At the GGA-PBEsol level, WNi₄Al₃ (space group I4/mmm) shows a single-crystal elastic constant C33 of 261.9 GPa, a single-crystal elastic constant C44 of 101.1 GPa, a polycrystalline Poisson's ratio ν (Hill average) of 0.357, a polycrystalline longitudinal sound velocity of 5.621 km/s, an aggregate shear-wave velocity VS of 2.648 km/s and a Debye temperature (elastic) of 384.7 K.
According to r²SCAN, scheelite-type BaWO4 (space group I41/a) has a single-crystal elastic constant C33 of 85.4 GPa, a single-crystal elastic constant C44 of 28.5 GPa and a single-crystal elastic constant C66 of 35.9 GPa.